DFT results

glassy Sb-Se-As (33 at.% Se and 17 at.% As, balance Sb) / r2SCAN+rVV10 (remark: a learned potential made the glass; this method failed its lab check; its conductivities tend to be low) / Allen-Feldman thermal conductivity at 300 K: 0.180 W/(m K) / thermal diffusivity at 300 K: 0.132 mm²/s